DFT results

Q: What does r2SCAN meta-GGA give for AgCu$_{3}$O$_{4}$ (Pmmm, No. 47) (remark: the magnetic order is undecided)?
A: The net moment is 0.00 μB/formula unit.

Task: estimate the r²SCAN+rVV10 result for LaOBr$_{3}$ (P2$_{1}$, No. 4).
Answer: net moment 0.00 μB/formula unit

Task: estimate the HSE06 hybrid DFT result for SrBi$_{2}$Te$_{4}$ (R$\bar{3}$m, No. 166).
Answer: net moment 0.00 μB/formula unit

Task: estimate the vdW-DF-cx result for Rh$_{7}$Ir$_{2}$ (P$\bar{3}$1m, No. 162).
Answer: net moment 0.00 μB/formula unit

Q: What does r²SCAN+U give for NiAlW$_{2}$O$_{8}$ (P1, No. 1)?
A: The net moment is 0.00 μB/formula unit.

Task: estimate the r2SCAN meta-GGA result for MgAl$_{2}$Te$_{4}$ (I$\bar{4}$, No. 82).
Answer: net moment 0.00 μB/formula unit

Task: estimate the r2SCAN meta-GGA result for FeNi$_{4}$ (I4/m, No. 87).
Answer: net moment 5.81 μB/formula unit

Q: What does r2SCAN meta-GGA give for Ag$_{2}$Ni$_{2}$TeO$_{6}$ (C2/m, No. 12) (remark: other calculations of this phase find no net moment)?
A: The net moment is 4.00 μB/formula unit.

Task: estimate the r²SCAN+U result for LiInNpCl$_{6}$ (P$\bar{3}$1c, No. 163).
Answer: net moment 3.00 μB/formula unit

Task: estimate the r2SCAN meta-GGA result for Ti$_{6}$CN$_{3}$ (P2$_{1}$/m, No. 11).
Answer: net moment 0.00 μB/formula unit

Task: estimate the r2SCAN meta-GGA result for Mg2Mn3Si5N10 (Cm).
Answer: net moment 0.00 μB/formula unit

Task: estimate the r2SCAN meta-GGA result for Ti$_{2}$Ni (Fd$\bar{3}$m, No. 227) (remark: the magnetic order is undecided).
Answer: net moment 0.26 μB/formula unit

Task: estimate the r2SCAN meta-GGA result for EuPd$_{2}$Sn$_{2}$ (P4/nmm, No. 129).
Answer: net moment 0.00 μB/formula unit

Q: What does rVV10 give for β-Ti3Au (Pm-3n)?
A: The net moment is 0.00 μB/formula unit.

Q: What does r2SCAN meta-GGA give for Sc$_{4}$HfN$_{4}$ (I4/m, No. 87)?
A: The net moment is 0.00 μB/formula unit.

Task: estimate the r²SCAN+U result for infinite-layer SrFeO$_{2}$ (P4/mmm, No. 123).
Answer: net moment 0.00 μB/formula unit